{"formula": "K2ErBiTe4", "sg": "P2/m", "xc": "r2SCAN+rVV10 shifted to the HSE06 gap", "zero-frequency electronic refractive index": 2.88, "high-frequency dielectric constant": 8.28, "n(589 nm)": 3.45, "birefringence Δn at long wavelengths": 0.309, "optical anisotropy Δn (589 nm)": 0.692, "direct optical absorption onset E_onset at 1 μm⁻¹ [eV]": 2.28}